First-principles data

At the optB86b-vdW level, SrCaSn2Te2S2 in P2/m shows a volume of the unit cell (8 atoms) of 238.7 Å³ and a volume per atom of 29.84 Å³.

At the DFT (PBEsol) level, TlSbPBr in R3m shows a volume of the unit cell (hexagonal axes, 12 atoms) of 327.5 Å³ and a volume per atom of 27.29 Å³.

According to HSE06 hybrid DFT, CuZnGaSe3 in Cm has a volume of the unit cell (Z = 2) of 270.4 Å³.

According to DFT (PBE), EuBiO2I in Cmcm has a volume of the unit cell of 464.2 Å³ and a number of atoms in the cell of 20.

At the r2SCAN meta-GGA level, SrCa2Au3 in P4/mmm shows a volume of the unit cell of 148.6 Å³, a number of atoms in the cell of 6 and a volume per atom of 24.76 Å³.

At the DFT-LDA level, In4Se3S in Pm shows a volume of the unit cell of 217.6 Å³ and a number of formula units Z of 1.

According to BLYP, Sc3Au2Cu in P-3m1 has a volume of the unit cell of 234.6 Å³ and a number of atoms in the cell of 12.

At the PET-OMat-S (machine-learned potential) level, rhombohedral KNbO3 shows a volume of the unit cell (hexagonal axes) of 205.4 Å³, a number of atoms in the cell of 15 and a volume per atom of 13.70 Å³.

According to DFT (PBEsol), GaSb has a volume of the unit cell of 228.2 Å³, a number of atoms in the cell of 8 and a volume per atom of 28.53 Å³.

According to HSE06 hybrid DFT, Ti2VC3 in P-3m1 has a volume of the unit cell of 56.95 Å³ and a number of formula units Z of 1.

According to r2SCAN meta-GGA, TiP-type HfAs in P63/mmc has a volume of the unit cell (Z = 4) of 157.8 Å³.

According to HSEsol, La3Au3Bi2SbH3 in R3 has a volume of the unit cell (hexagonal axes, Z = 3) of 752.7 Å³.

At the r2SCAN+SOC level, CsRbNa2SeTe in P4mm shows a volume of the unit cell (6 atoms) of 214.4 Å³.

At the r2SCAN+rVV10 level, Ba2Ag3BiSb4 in P-4m2 shows a volume of the unit cell (10 atoms) of 293.6 Å³.

According to rVV10, Mo2VSe6 in Cm has a volume of the unit cell of 377.8 Å³, a number of atoms in the cell of 18 and a volume per atom of 20.99 Å³.

According to r2SCAN meta-GGA, Sb2O5 in C2/c has a volume of the unit cell of 322.5 Å³ and a number of formula units Z of 4.

According to HSE06 hybrid DFT, BaLaZn2Si2 in C2/m has a volume of the unit cell of 297.3 Å³, a number of atoms in the cell of 12 and a volume per atom of 24.78 Å³.

At the HSE06 hybrid DFT level, In6BiSbTe4 in C2/m shows a volume of the unit cell (Z = 2) of 710.3 Å³.

According to MACE-MPA-0 (machine-learned potential), Lu3AlO in Pm-3m has a volume of the unit cell (Z = 1) of 101.7 Å³.

According to vdW-DF3-opt2, Ba4Ga4SnSe12 in P-421c has a volume of the unit cell of 1211 Å³ and a number of atoms in the cell of 42.

According to B3LYP, LaIn3 in Pm-3m has a volume of the unit cell (Z = 1) of 114.8 Å³.

At the SevenNet-0 (machine-learned potential) level, hexagonal close-packed Ti shows a volume of the unit cell (2 atoms) of 34.82 Å³ and a volume per atom of 17.41 Å³.

At the HSE06 hybrid DFT level, Ga2Al2B2As5P in C2 shows a volume of the unit cell (24 atoms) of 458.7 Å³.

According to HSEsol, LuCuSi in P63mc has a volume of the unit cell of 101.5 Å³, a number of atoms in the cell of 6 and a volume per atom of 16.91 Å³.

According to r2SCAN+rVV10, PtGeS in Pca21 has a volume of the unit cell (12 atoms) of 203.3 Å³.

According to r2SCAN+rVV10, PbYCuS3 in Cmcm has a volume of the unit cell of 512.2 Å³ and a number of formula units Z of 4.

At the DFT (PBEsol) level, Zn7CuO8 in P4/mmm shows a volume of the unit cell (Z = 1) of 154.1 Å³ and a volume per atom of 9.631 Å³.

At the DFT (PBE) level, Ni3Sb in Pm-3m shows a volume of the unit cell of 51.95 Å³ and a number of formula units Z of 1.

At the r2SCAN meta-GGA level, NaYTe4O10 in P42/nbc shows a volume of the unit cell of 1085 Å³ and a number of formula units Z of 4.

According to MACE-MPA-0 (machine-learned potential), Co4HfZrSi4 in C2/m has a volume of the unit cell of 270.6 Å³ and a number of formula units Z of 2.

According to r2SCAN meta-GGA, Rh4AuMg3 in I41/amd has a volume of the unit cell (Z = 4) of 477.4 Å³.

According to optB88-vdW, NbSbCl in R3m has a volume of the unit cell (hexagonal axes) of 212.3 Å³ and a number of atoms in the cell of 9.